Calculated properties

r2SCAN+rVV10 with HSE06 band edges predicts that Mg₂Sn(110) contacted by Bi(01-12) (remark: this method failed a lab check: a barrier's change between two metals on one substrate) has an electron barrier of 0.02 eV and a hole barrier of 0.02 eV.
r2SCAN gives Ag1 Hf2 O8 Te1 (Cmmm) a hole mass (along c) of 0.62 m_e, a hole mass (along b) of 1.4 m_e and a hole mass (along a) of 35 m_e.
EV93 gives Cd1 La2 O6 Si1 (R-3) a mean electronic relative permittivity of 4.736, a long-wavelength refractive index (mean over directions) of 2.176 and a birefringence (extraordinary less ordinary index) of -0.071.
PBEsol predicts that Cd1 La2 Si2 Zn1 (Pc) (2/2 SL) has an energy of formation of -0.58 eV/atom.
r2SCAN predicts that Cd3 Ce1 P3 (P6₃/mmc) has a largest spin moment within a sphere of 1.01 μB and a best other order less best altermagnet of -0.9 meV per magnetic atom.
PET-MAD-S 1.6 (machine-learned potential) gives Sc2AgZn (P4/mmm) (remark: without LO-TO splitting) a top optical phonon of 210 cm-1.
r2SCAN gives S1 Zn2 Zr4 (C2/m) a volume of 19.4 Å³/atom.
r2SCAN predicts that Au1 Pt6 Rh1 (C2/m) has a states at the Fermi level of 1.16 per eV per atom.
r2SCAN+SOC predicts that electrons in As1 Cu1 Si1 Zr1 (P4/nmm) (remark: The undoped crystal's own electrons and holes change the coefficient by 10 μV/K or more up to 10²¹ per cm³ at 300 K, up to 10²¹ at 600 K and up to 10²¹ at 900 K, and the second set's often at heavier doping and lower temperature too. Those values hang on the overlap, and on giving electrons and holes the same relaxation time. r2SCAN can close a real gap. HSE06 gives these bands no gap) has a Seebeck coefficient at 900 K (doping 1e+18 per cm³) of -18 μV/K, a Seebeck coefficient at 900 K (doping 1e+19 per cm³) of -18 μV/K, a Seebeck coefficient at 900 K (doping 1e+20 per cm³) of -17 μV/K and a Seebeck coefficient at 900 K (doping 1e+21 per cm³) of -14 μV/K.
r2SCAN predicts that La1 Mg1 Pd6 (P4/mmm) has a mean Bader basin volume (La) of 17.8 Å³, a mean Bader basin volume (Mg) of 5.5 Å³ and a mean Bader basin volume (Pd) of 18.7 Å³.
HISS gives a (10-11)-oriented ilmenite-type magnesium titanate surface (4.2 Å thick layer) a theoretical smallest direct gap of 6.028 eV. In experiments on bulk MgTiO3 (R-3), the band gap is 3.7 eV (298 K).
r2SCAN gives B4 Co3 Ni1 (Pm) an absorption of a small sphere in water (400 to 700 nm) of 17 μm²/μm³ and an absorption of a small sphere in water (700 to 1350 nm) of 3.4 μm²/μm³.
r2SCAN+rVV10 gives Heusler Ni₂NbGa (Fm-3m) a lattice constant a of 5.916 Å. In experiments on it, a = 5.958 Å (Cu2MnAl type).
MACE-MPA-0 (machine-learned potential) gives Hg7S2Te5 (R3m) a shear modulus (Hill average) of 13.68 GPa, a Young's modulus (Hill average) of 36.55 GPa, an elastic constant C11 of 59.37 GPa, an elastic constant C12 of 28.43 GPa, an elastic constant C13 of 22.87 GPa and an elastic constant C33 of 66.65 GPa.
r2SCAN predicts that TaGa3 (I4/mmm) has an interband ε2 (3 eV) of 35 and an interband ε2 (5 eV) of 18.
r2SCAN predicts that Sc6TeSe2S3 (C2/m) has a nearest neighbours (Sc–S) of 2.52 Å, a nearest neighbours (Sc–Se) of 2.80 Å and a nearest neighbours (Sc–Te) of 2.91 Å.
r2SCAN predicts that a neutral Sr-site vacancy in Cs5 Sr1 (Cmmm) (Sr-rich chemical potentials) has a defect formation energy of -0.27 eV.
r2SCAN predicts that Hf2GeC (P63/mmc) has an absorption of a small sphere in water (400 to 700 nm) of 13 μm²/μm³ and an absorption of a small sphere in water (700 to 1350 nm) of 7.0 μm²/μm³.
r2SCAN+SOC gives LaNb7O12 (P21/c) (remark: The undoped crystal's own electrons and holes change the coefficient by 10 μV/K or more up to 10¹⁹ per cm³ at 600 K and up to 10²⁰ at 900 K, and the second set's often at heavier doping and lower temperature too. Those values hang on the gap, and on giving electrons and holes the same relaxation time. r2SCAN usually makes a gap too narrow. In the DFT code and without spin-orbit coupling, HSE06 gives these bands a gap of 1.21 eV) a undoped Seebeck coefficient (300 K) of 48 μV/K, a undoped Seebeck coefficient (600 K) of 24 μV/K and a undoped Seebeck coefficient (900 K) of 9 μV/K.
r2SCAN predicts that Co4 Cu1 Ti1 (F-43m) (remark: doubtful) has a net moment of 0.93 μB/atom.
r2SCAN gives Mo4 Ta3 W1 (P4/mmm) a volume of 16.4 Å³/atom.
r2SCAN predicts that Cr1 Mg1 Se2 (P4/mmm) has a mean on site force constant (Mg) of 69 N/m, a mean on site force constant (Cr) of 78 N/m and a mean on site force constant (Se) of 88 N/m.
r2SCAN+SOC gives Ac1 Be1 Ge1 H1 (P3m1) a valence spin splitting of 2 meV, a valence spin splitting coefficient α of 0.12 eV Å and a conduction spin splitting of 120 meV.
r2SCAN predicts that HoPtGe2 (Immm) has a resistivity times mean free path along worst axis of 45.5 ×10⁻¹⁶ Ω m².
TM predicts that Ga1 Ir1 Si1 (P2/m) (1/1 SL) (remark: doubtful: it includes the strain energy of another functional's geometry) has an energy of formation of -0.47 eV/atom.
r2SCAN gives B1 C2 Hf3 (Cmcm) a density of 12.37 g/cm³, a cohesive energy of 7.74 eV/atom and a states at Fermi level of 0.221 per eV per atom.
r2SCAN gives B6 Ga1 O18 Sr6 Y1 (R-3) a percent change of axes for 1 percent of volume (a) of 0.40 and a percent change of axes for 1 percent of volume (c) of 0.19.
r2SCAN+rVV10 gives F8 O1 V2 (P2/c) a volume of 12.8 Å³/atom.
r2SCAN+rVV10 gives NiPo2 (P-3m1) an interband ε2 (3 eV) of 11 and an interband ε2 (5 eV) of 5.2.
r2SCAN with HSE06's shift gives amorphous Al51Ti36Hf13 oxide (remark: a learned potential made the glass) a theoretical Tauc gap of 4.290 eV and a refractive index at 633 nm of 1.999.
r2SCAN gives Au2 C1 N1 V4 (P-3m1) a colour CIELAB (L*) of 83, a colour CIELAB (a*) of -3, a colour CIELAB (b*) of 7 and a colour CIELAB (C*) of 7.
r2SCAN gives the (021) surface of Zr2V3Si4 (Pnma) a work function of 4.21 eV.